At the DFT (r2SCAN) level, Rb3NaW2O8 (No. 164) shows a nearest neighbours (W–O) of 1.77 Å, a nearest neighbours (Na–O) of 2.44 Å and a nearest neighbours (Rb–O) of 2.69 Å.
At the DFT (r2SCAN) level, La3Rh2 (No. 164) shows a nearest neighbours (La–Rh) of 2.80 Å.
At the DFT (r2SCAN) level, Zr3Pd4Si4 (Immm) shows a nearest neighbours (Pd–Si) of 2.40 Å and a nearest neighbours (Zr–Si) of 2.81 Å.
According to r2SCAN+rVV10, C15H11F3N2O2Pd (No. 9) has a nearest neighbours (H–C) of 1.08 Å, a nearest neighbours (N–C) of 1.15 Å, a nearest neighbours (C–O) of 1.23 Å, a nearest neighbours (C–F) of 1.34 Å, a nearest neighbours (C–C) of 1.39 Å and a nearest neighbours (Pd–C) of 1.96 Å.